{"formula": "Ca2Au5Ga4", "sg": "Fmmm, no. 69", "xc": "DFT (r2SCAN)", "Vzz(Ca) [×10²¹ V/m²]": 1.28, "EFG asymmetry parameter η at the Ca site": 0.25, "absolute value of the nuclear quadrupole coupling constant of calcium [MHz]": 1.27, "highest nuclear quadrupole resonance frequency of calcium [MHz]": 0.270, "Vzz(Ga) [×10²¹ V/m²]": -7.11, "EFG asymmetry parameter η at the Ga site": 0.78}